ThB4O8 in C2/c
functional: HSE06
calculated smallest direct gap: 6.97 eV
calculated energy gap including spin-orbit interaction: 6.85 eV
calculated lowest direct bandgap including spin-orbit interaction: 6.92 eV

La₄Zn₂O in Fd3̄m, (100) slab
functional: r²SCAN
remark: on the La side of (100), next to La
dissociative adsorption barrier of gas-phase CH₄ (r2SCAN): 0.591 eV
energy barrier for CH₄ dissociation from the molecularly adsorbed state (r²SCAN): 0.80 eV
CH₄ dissociation TS energy (r2SCAN): 0.59 eV
E_FS(CH₄ dissociation, adjacent fragments, r²SCAN): -1.02 eV

YZrO₂N in Pna2₁
functional: HSE06
calculated band-gap energy: 4.25 eV

LiF(100) (Fm3̄m) covered by SrHg(100) (Pm3̄m)
functional: r²SCAN+rVV10
remark: this method failed a lab check: work of separation
separation work: 0.281 J m-2

Mn₂O(PO₄) in Pnnm
functional: r²SCAN+U
m_e*: 4.60 m0

WSTe in P3̄m1, +2.4% (0001) biaxial strain
functional: r²SCAN+D3(BJ)
average volume per atom: 22.3 Å^3/atom

AmO2(IO3)2 in P21/c
functional: r²SCAN+rVV10
closest Am–O contact distance: 1.73 Å
closest I–O contact distance: 1.80 Å

Sr₂ZrPt₃Sb₄ in P4̄m2, +1.2% (001) biaxial strain
functional: GGA-PBEsol
density of states within about 0.2 eV of the Fermi energy: 0.446 states/eV per atom
strain energy: 2.060 meV/atom
average in-plane normal stress (+ tensile, − compressive): 1.169 GPa

BiCuW₂O₈ in P1̄, Eu atom occupying a Bi lattice site, at the allowed chemical potentials that minimize its formation energy
functional: r²SCAN with HSE06 band edges
remark: further charges may be stable; Its formation energy is below zero at every Fermi level, so either the crystal takes up this defect in bulk, or a competing phase that would limit it isn't listed
defect formation energy E^f for a mid-gap Fermi level: -0.34 eV

Sr₃TeS₂ in P3̄m1
functional: r²SCAN+rVV10
mean net atomic charge of Sr from Bader analysis: 1.51 e
mean net atomic charge of Te from Bader analysis: -1.45 e
mean net atomic charge of S from Bader analysis: -1.54 e

CoTh2Br2 in C2/m
functional: r²SCAN+rVV10
occupation n_4p per Br atom: 5.3
E_F-referenced center of mass of the occupied Br 4p partial DOS: -4.58 eV

AlRuO₄ in P2₁/c
functional: r²SCAN
B/G: 2.02
longitudinal acoustic velocity: 8.47 km/s
sound velocity v_T (shear mode): 4.63 km/s
average acoustic velocity: 5.16 km/s
Debye characteristic temperature: 718 K
amorphous limit of the lattice thermal conductivity: 2.2 W/(m K)

NaPb₂SbBr₈ in P2/m
functional: r²SCAN+rVV10
closest Sb–Br contact distance: 2.81 Å
closest Pb–Br contact distance: 2.92 Å
closest Na–Br contact distance: 2.95 Å

NbCoCuAl in F4̄3m
functional: r²SCAN
density of states at the Fermi level: 0.11 per eV per atom

α-Al₂O₃ in R3̄c, Y atom occupying an Al lattice site
functional: DD-RSH-CAM
(1+/0) thermodynamic transition level above the valence band edge: 1.80 eV
donor ionization energy (1+/0): 8.26 eV
(0/2-) thermodynamic transition level above the valence band edge: 9.62 eV
(0/2-) thermodynamic transition level below the conduction band edge: 0.43 eV

In2Si2O7 in C2/m, self-trapped hole
functional: r²SCAN
polaron binding energy: 0.91 eV
energy level above the valence band maximum: 2.24 eV
energy cost of the lattice distortion: 1.33 eV
barrier height for site-to-site hopping: 0.40 eV